compound  space group  case  theory  remark  result
PbMnO(BO<sub>3</sub>)  #62  300 K  r2SCAN+U  -  lattice thermal conductivity along the a axis 1.8 W/mK; phonon thermal conductivity along b 3.4 W/mK; lattice thermal conductivity κ<sub>l</sub> in the c direction 2.7 W/mK
La<sub>2</sub>Pd<sub>2</sub>O<sub>5</sub>  #84  -  r2SCAN  -  pressure coefficient of the highest-frequency mode 4.4 cm-1/GPa; mode Grüneisen parameter γ(ω<sub>max</sub>) 1.11; lowest mode Grüneisen parameter γ<sub>i</sub>, excluding modes below 50 cm-1 0.69; K<sub>0</sub> 143 GPa
Zr2ZnGa  P21/m  -  r2SCAN  -  wavelength of the dip in reflectivity 420 nm; R at the reflectance dip 37 %
Ag2TeS  Cmc21  neutral Ag vacancy (next to 2 S), 32-atom cell, from the pure elements  LDA  doubtful: it includes the strain energy of another functional's geometry  energy of formation 0.3 eV
La<sub>2</sub>PdS<sub>3</sub>  #15  -  r2SCAN with spin–orbit coupling  -  electrical conductivity per relaxation time σ/τ of the undoped material at 900 K 0.0029 ×10¹⁸ per Ω m s
Rb<sub>3</sub>Li<sub>2</sub>PuBr<sub>9</sub>  #164  -  r2SCAN+U  -  Pu-site μ<sub>spin</sub> magnitude (incl. SOC) 3.82 μ_B
La<sub>2</sub>IrS<sub>5</sub>  #55  -  r2SCAN  -  B<sub>0</sub> 82 GPa
AuSn<sub>2</sub>Te  #160  -  r2SCAN+rVV10  -  Au–Sn nearest-neighbor distance 2.83 Å; Sn–Te nearest-neighbor distance 3.11 Å
Ni<sub>5</sub>GaAl<sub>2</sub>  #139  -  r2SCAN  -  plasma frequency 4.94 eV; rms Fermi velocity ⟨v_F²⟩^(1/2) 4.20 ×10⁵ m/s; ρ<sub>0</sub> × λ 8.85 ×10⁻¹⁶ Ω m²; lowest free-carrier plasma energy 4.20 eV; largest principal plasma frequency 5.27 eV; best-axis ρλ 7.88 ×10⁻¹⁶ Ω m²
Ca6N2Te3  R-3c  -  HSEsol  -  volume 24 Å3/atom
melt-quenched amorphous Se<sub>0.47</sub>Sb<sub>0.4</sub>S<sub>0.13</sub>  -  -  r2SCAN+rVV10  a learned potential made the glass; this method failed its lab check; its conductivities tend to be low  k<sub>AF</sub> (T = 300 K) 0.184 W/mK; thermal diffusivity a (T = 300 K) 0.138 mm²/s
FeCo<sub>4</sub>  #87  -  MEAM (force field)  -  volume 11 Å3/atom
Cd<sub>2</sub>PtPuO<sub>6</sub>  #12  -  r2SCAN+U  -  resistivity × MFP, worst axis 934 ×10⁻¹⁶ Ω m²; transport spin polarization 100 %
W<sub>2</sub>Mo<sub>2</sub>Se<sub>3</sub>Te<sub>5</sub>  #156  biaxially strained by -4.5% in the (0001) plane, cell otherwise fixed  rSCAN  -  harmonic average of the effective mass of holes over crystal directions 0.567 m_0
Ag2Al2STe3  P1  -  HSE06  -  volume 28 Å3/atom
Li<sub>2</sub>PdO<sub>2</sub>  #71  O self-interstitial (O<sub>i</sub>)  HSE06  further charges may be stable  (0/−1) defect level above the top of the valence band 1.90 eV; (0/−1) defect level below the bottom of the conduction band 1.29 eV